Calculated properties

compound & space group & case & theory & remark & result \\
\hline
TiPtSSe$_3$ & Pm & under biaxial strain of +1.5% in the (100) plane & r2SCAN+D3(BJ) & - & lowest optical phonon at the zone centre (negative if imaginary) 87.74 cm⁻¹ \\
Zn5Ga7 & C2/m & - & r²SCAN & - & interband ε2 (3 eV) 9.4; interband ε2 (5 eV) 2.4 \\
a-Ta$_{0.51}$Nb$_{0.49}$O$_{2.5}$ & - & - & r2SCAN+rVV10 & a learned potential made the glass & density 5.704 g/cm³; Young's modulus 80.371 GPa; mean coordination of the cations 5.685; mean bond length 1.959 Å; formation energy -2.925 eV/atom \\
FeNi$_6$Pt$_{12}$ & R$\bar{3}$ & - & r²SCAN & - & formation energy -0.12 eV/atom \\
DyGaO3 & Pnma & (100) surface & r2SCAN+U & - & surface energy 1.48 J/m2 \\
aluminate sodalite Cd$_4$Al$_6$O$_{12}$Te (2 1 0) surface & - & against: InP & HSE06, as a correction to r2SCAN+rVV10 & - & surface ionisation energy by HSE06 7.58 eV; surface electron affinity by HSE06 3.66 eV \\
LaCd (110) contact on Bi$_2$In$_4$S$_9$ (001) & - & - & r2SCAN+rVV10 with HSE06 band edges & this method failed a lab check: a barrier's change between two metals on one substrate & electron barrier 0.662 eV; hole barrier 1.64 eV \\
La$_2$IrPt & Amm2 & - & r²SCAN & - & permittivity at 633 nm (ε1) 5.0; permittivity at 633 nm (ε2) 26 \\
Ag3AuF12 & P-1 & - & r²SCAN & - & mean Bader charge (Ag) 1.43 e; mean Bader charge (Au) 2.17 e; mean Bader charge (F) -0.54 e \\
LaY$_7$O$_{12}$ & C2/c & Mg atom occupying a La lattice site & r2SCAN with HSE06 band edges & - & emission width at 300 K (electron capture at charge 0) 0.65 eV \\
Ti$_6$RuCu$_5$ & P4mm & neutral Ti-on-Ru antisite defect, 48-atom supercell & LDA & - & density of states within about 0.4 eV of the Fermi level 0.780 states/eV per atom \\
Zr$_2$C & P$\bar{3}$m1 & constrained to the Nb$_2$C lattice & HSE & - & lowest optical phonon at the zone centre (negative if imaginary) 218.7 cm⁻¹ \\
LaTaRu2 & P4/mmm & - & r²SCAN & - & reflectance (450 nm) 52 %; reflectance (550 nm) 52 %; reflectance (633 nm) 59 %; reflectance (650 nm) 59 % \\
Na$_3$NdSc$_2$Te$_6$ & C2/m & vacant Na site, lattice site 2a (0 0 0), growth environment most favourable for its incorporation & r2SCAN+rVV10 with HSE06 band edges & - & formation energy with Fermi level in mid gap 0.24 eV \\
CaLa$_4$Sn$_{15}$ & P4/mmm & - & r²SCAN & - & mean Bader charge (Ca) 1.33 e; mean Bader charge (La) 1.34 e; mean Bader charge (Sn) -0.45 e \\
Ca/InAs (001) contact & - & - & r²SCAN & - & interface energy -3.65 J/m² \\